DFT results

Crystal  Space group  Functional  Computed energy gap [eV]
AcInTeO<sub>6</sub>  #163  HSE06  4.5